Calculated properties

r²SCAN+rVV10 run on RbLaS2(10-14) on an InP(110) substrate finished: work of separation W_sep = 0.61 J/m^2, shortest interfacial contact distance = 2.62 Å, interface dipole barrier = -1.63 eV